DFT results

| formula | space group | theory | αV/3 (300 K) [ppm/K] | Grüneisen parameter at room temperature | Cp at room temperature [J/(mol K)] | S(298.15 K) [J/(mol K)] |
|---|---|---|---|---|---|---|
| InB3P4 | P-43m, No. 215 | PET-OMAD-S (machine-learned potential) | 3.005 | 0.548 | 145.68 | 133.60 |